Simulation summary

r2SCAN+rVV10 gives tetragonal BiMg4CsSb2 (P4/mmm, #123) a mean Bader charge (Cs) of 0.77 e, a mean Bader charge (Mg) of 1.53 e, a mean Bader charge (Bi) of -2.47 e and a mean Bader charge (Sb) of -2.21 e.
r2SCAN predicts that trigonal Ca7Sr2 (P-31m, #162) has a mean Bader charge (Sr) of 0.72 e and a mean Bader charge (Ca) of -0.21 e.
r2SCAN gives rhombohedral Be3YAs3 (R-3, #148) a mean Bader charge (Y) of 1.82 e, a mean Bader charge (Be) of 1.57 e and a mean Bader charge (As) of -2.18 e.
r2SCAN predicts that orthorhombic FeDyC2 (Amm2, #38) has a mean Bader charge (Dy) of 1.76 e, a mean Bader charge (Fe) of 0.41 e and a mean Bader charge (C) of -1.09 e.
r2SCAN predicts that tetragonal ordered Sr0.25Ca0.75Ag (P4/mmm, #123) has a mean Bader charge (Sr) of 1.28 e, a mean Bader charge (Ca) of 1.34 e and a mean Bader charge (Ag) of -1.32 e.
r2SCAN+U+rVV10 gives cubic MnRb2I6 (Fm-3m, #225) a mean Bader charge (Rb) of 0.85 e, a mean Bader charge (Mn) of 1.18 e and a mean Bader charge (I) of -0.48 e.
r2SCAN gives η-carbide Mn3W3C a mean Bader charge (W) of 0.54 e, a mean Bader charge (Mn) of 0.07 e and a mean Bader charge (C) of -1.81 e.
r2SCAN gives ZrPd2Au6 (C2/m) a mean Bader charge (Zr) of 1.90 e, a mean Bader charge (Pd) of -0.18 e and a mean Bader charge (Au) of -0.26 e.